Computed values

compound & symmetry & functional & result \\
\hline
Zr$_{2}$V$_{2}$C$_{3}$N & C2/m & HSE06 & unit cell volume (16 atoms) 168.3 Å³ \\
Pd$_{7}$Ag$_{2}$ & P-31m & PBEsol & unit cell volume (Z = 1) 134.7 Å³ \\